DFT results

Calculations on a native Zn interstitial (Zn<sub>i</sub>) in triclinic K<sub>2</sub>Zn(H<sub>2</sub>P<sub>2</sub>O<sub>7</sub>)<sub>2</sub>·2H<sub>2</sub>O in P-1 with r2SCAN with HSE06 band edges (remark: further charges may be stable) yield a (2+/1+) double donor level above the valence band of 3.52 eV, a (2+/1+) double donor level below the conduction band of 3.61 eV, a (1+/0) donor level above the valence band of 4.07 eV and a (1+/0) donor level below the conduction band of 3.07 eV.

Calculations on an As dopant on a W site (As<sub>W</sub>) in amorphous tungsten-oxygen (25 at.% W and 75 at.% O) (⟨…⟩ over sites) with HSE (remark: this method failed its lab check; a learned potential made the glass) yield a (0/1-) acceptor level above the valence band of 1.20 eV, a (0/1-) acceptor level below the conduction band of 2.56 eV, a (2-/3-) triple acceptor level above the valence band of 2.77 eV, a (2-/3-) triple acceptor level below the conduction band of 1.00 eV, a (1-/3-) transition level above the valence band of 3.19 eV and a (1-/3-) transition level below the conduction band of 0.58 eV.

Calculations on an Al dopant on a Mg site (Al<sub>Mg</sub>) in orthorhombic F2 Mg2 O3 Se1 in Pnma with r2SCAN with HSE06 band edges yield a (1+/0) donor level above the valence band of 4.60 eV, a (1+/0) donor level below the conduction band of 2.21 eV, a (0/1-) acceptor level above the valence band of 4.87 eV, a (0/1-) acceptor level below the conduction band of 1.94 eV, a (1-/3-) transition level above the valence band of 5.85 eV and a (1-/3-) transition level below the conduction band of 0.96 eV.

Calculations on a H interstitial defect (H<sub>i</sub>) in lakargiite (CaZrO<sub>3</sub>) with HSE yield a (1+/1-) transition level above the valence band of 4.33 eV and a (1+/1-) transition level below the conduction band of 1.33 eV.

With r2SCAN with HSE06 band edges, we obtain for Co on Nb's site in ferroelectric LiNbO3 in R3c (remark: further charges may be stable) a (0/1-) acceptor level above the valence band of 1.83 eV, a (0/1-) acceptor level below the conduction band of 3.20 eV, a (1-/2-) double acceptor level above the valence band of 2.23 eV, a (1-/2-) double acceptor level below the conduction band of 2.81 eV, a (2-/3-) triple acceptor level above the valence band of 3.03 eV and a (2-/3-) triple acceptor level below the conduction band of 2.00 eV.

With DD-RSH-CAM, we obtain for a Zr dopant on a Si site (Zr<sub>Si</sub>) in zircon-type HfSiO<sub>4</sub> a (0/1-) acceptor level above the valence band of 7.70 eV, a (0/1-) acceptor level below the conduction band of 1.22 eV, a (1-/2-) double acceptor level above the valence band of 7.72 eV and a (1-/2-) double acceptor level below the conduction band of 1.19 eV.

With HSE, we obtain for O on N's site in Ba2GaGeN in P21/m a (1+/0) donor level above the valence band of 0.38 eV and a (1+/0) donor level below the conduction band of 0.00 eV.

With r2SCAN with HSE06 band edges, we obtain for a Br dopant on a Se site (Br<sub>Se</sub>) in triclinic Ge1 Li1 Se2 in P-1 (2i position, fractional coordinates 0.26, 0.66, 0.07) (remark: further charges may be stable) a (1+/1-) transition level above the valence band of 1.37 eV and a (1+/1-) transition level below the conduction band of 0.69 eV.

Calculations on an Y dopant on a Hf site adjacent to a Ti dopant on a Hf site (Y<sub>Hf</sub>–Ti<sub>Hf</sub>) in polar orthorhombic HfO<sub>2</sub> in Pca2<sub>1</sub> with r²SCAN (remark: the host may rearrange around Ti_Hf–Y_Hf(+1)) yield a (1+/0) donor level above the valence band of -0.05 eV.

Calculations on an O interstitial defect adjacent to a vacancy on the Si sublattice (O<sub>i</sub>–V<sub>Si</sub>) in β-Si<sub>3</sub>N<sub>4</sub> with r²SCAN (remark: v_Si–O_i(-4) may not be converged; v_Si–O_i can rearrange into a lower defect) yield a (3-/4-) transition level above the valence band of 2.84 eV.

Calculations on a Mg dopant on a Ga site (Mg<sub>Ga</sub>) in orthorhombic Ca1 Ga2 S4 in Fddd (Wyckoff site 32h, x = 0.09, y = 0.3, z = 0.25) with HSE (remark: further charges may be stable) yield a (0/1-) acceptor level above the valence band of 0.36 eV and a (0/1-) acceptor level below the conduction band of 3.59 eV.

With r2SCAN with HSE06 band edges, we obtain for a vacancy on the H sublattice (V<sub>H</sub>) in orthorhombic H2 O2 Sr1 in Pnma (4c position, (x, y, z) = (0.41, 0.25, 0.19)) a (1+/0) donor level above the valence band of 1.68 eV, a (1+/0) donor level below the conduction band of 4.24 eV, a (0/1-) acceptor level above the valence band of 2.37 eV and a (0/1-) acceptor level below the conduction band of 3.54 eV.

With HSE, we obtain for a Be dopant on an Al site (Be<sub>Al</sub>) in calcium ferrite-type MgAl<sub>2</sub>O<sub>4</sub> (4c position, (x, y, z) = (0.09, 0.25, 0.9)) (remark: further charges may be stable) a (0/1-) acceptor level above the valence band of 1.02 eV and a (0/1-) acceptor level below the conduction band of 6.11 eV.

With r2SCAN+rVV10 with HSE06 band edges, we obtain for La on Sr's site in SrBi2O4 in C2/m (remark: further charges may be stable) a (1+/0) donor level above the valence band of 3.70 eV and a (1+/0) donor level below the conduction band of 0.03 eV.

Calculations on a native Zr interstitial (Zr<sub>i</sub>) in triclinic ordered Hf<sub>0.875</sub>Zr<sub>0.125</sub>O<sub>2</sub> in P-1 with HSE (remark: further charges may be stable) yield a (4+/3+) transition level above the valence band of 3.00 eV, a (4+/3+) transition level below the conduction band of 2.59 eV, a (3+/2+) triple donor level above the valence band of 3.67 eV, a (3+/2+) triple donor level below the conduction band of 1.91 eV, a (2+/1+) double donor level above the valence band of 4.17 eV and a (2+/1+) double donor level below the conduction band of 1.42 eV.

Calculations on a Ga dopant on a Ti site (Ga<sub>Ti</sub>) in amorphous titanium-oxygen (33.3 at.% Ti and 66.7 at.% O) (⟨…⟩ over sites) with r²SCAN (remark: the same calculation in HSE06 failed its lab check; a learned potential made the glass) yield a (0/1-) acceptor level above the valence band of 0.49 eV, a (1-/2-) double acceptor level above the valence band of 2.92 eV, a (2-/3-) triple acceptor level above the valence band of 3.08 eV and a (1-/3-) transition level above the valence band of 3.00 eV.

Calculations on a H interstitial defect (H<sub>i</sub>) in β-Ca<sub>2</sub>SiO<sub>4</sub> with DD-RSH-CAM yield a (1+/1-) transition level above the valence band of 5.65 eV and a (1+/1-) transition level below the conduction band of 2.91 eV.

With HSE, we obtain for a F dopant on a S site (F<sub>S</sub>) in monoclinic Cu1 S1 Te1 Y1 in P2<sub>1</sub>/c a (1+/0) donor level above the valence band of 1.13 eV and a (1+/0) donor level below the conduction band of 0.00 eV.

Calculations on a native Nb interstitial (Nb<sub>i</sub>) in triclinic Bi7 Nb3 O18 in P1 with DD-RSH-CAM yield a (5+/1+) transition level above the valence band of 3.33 eV and a (5+/1+) transition level below the conduction band of 0.51 eV.

With r2SCAN with HSE06 band edges, we obtain for a Cr dopant on a Ga site (Cr<sub>Ga</sub>) in monoclinic Ga1 La2 N3 in C2/c (remark: further charges may be stable) a (3+/2+) triple donor level above the valence band of 1.42 eV, a (3+/2+) triple donor level below the conduction band of 1.21 eV, a (2+/1+) double donor level above the valence band of 1.55 eV, a (2+/1+) double donor level below the conduction band of 1.07 eV, a (1+/0) donor level above the valence band of 2.23 eV and a (1+/0) donor level below the conduction band of 0.39 eV.

With r2SCAN+rVV10 with HSE06 band edges, we obtain for a N dopant on a Te site (N<sub>Te</sub>) in monoclinic Na3 Nd1 Sc2 Te6 in C2/m (8j site at (0.25, 0.18, 0.27)) (remark: 4f levels left out) a (0/1-) acceptor level above the valence band of 0.02 eV and a (0/1-) acceptor level below the conduction band of 1.49 eV.

Calculations on a C dopant on an O site (C<sub>O</sub>) in scheelite-type SrMoO<sub>4</sub> in I4<sub>1</sub>/a with r2SCAN with HSE06 band edges (remark: further charges may be stable) yield a (1+/0) donor level above the valence band of 3.20 eV, a (1+/0) donor level below the conduction band of 2.04 eV, a (0/1-) acceptor level above the valence band of 3.72 eV, a (0/1-) acceptor level below the conduction band of 1.53 eV, a (1-/2-) double acceptor level above the valence band of 4.24 eV and a (1-/2-) double acceptor level below the conduction band of 1.01 eV.

With r2SCAN+rVV10 with HSE06 band edges, we obtain for Mg on Te's site in MgMoTeO6 in P21212 (remark: further charges may be stable) a (1-/2-) double acceptor level above the valence band of 2.01 eV and a (1-/2-) double acceptor level below the conduction band of 2.18 eV.

With DD-RSH-CAM, we obtain for a Ni dopant on a Nb site (Ni<sub>Nb</sub>) in cubic Cu6 Nb1 Se8 Ta1 in F-43m a (0/1-) acceptor level above the valence band of 0.88 eV, a (0/1-) acceptor level below the conduction band of 1.86 eV, a (1-/2-) double acceptor level above the valence band of 1.93 eV, a (1-/2-) double acceptor level below the conduction band of 0.80 eV, a (2-/3-) triple acceptor level above the valence band of 2.67 eV and a (2-/3-) triple acceptor level below the conduction band of 0.06 eV.